crystal  space group  theory  result
rock-salt LaSe  Fm-3m  DFT (r2SCAN)  conventional cell volume 227.8 Å³; number of formula units Z 4
monoclinic Ta4NbTiC4  C2/m  DFT (PBE)  unit cell volume 254.1 Å³; number of formula units Z 2